Simulation summary

formula; symmetry; functional; remark; Seebeck coefficient S (undoped, DOS scattering, 300 K) [μV/K]; Seebeck coefficient S (undoped, DOS scattering, 600 K) [μV/K]; Seebeck coefficient S (undoped, DOS scattering, 900 K) [μV/K]
YMgIn; P-62m; HSE06 with spin–orbit coupling; -; 13; 15; 14
Sc2GeTe4; C2/m; r²SCAN with spin–orbit coupling; The undoped crystal's own electrons and holes change the coefficient by 10 μV/K or more up to 10¹⁹ per cm³ at 600 K and up to 10²⁰ at 900 K, and the second set's often at heavier doping and lower temperature too. Those values, of which some even have their sign reversed, hang on the gap, and on giving electrons and holes the same relaxation time. r2SCAN usually makes a gap too narrow. HSE06 gives these bands a gap of 0.66 eV; -131; -31; -19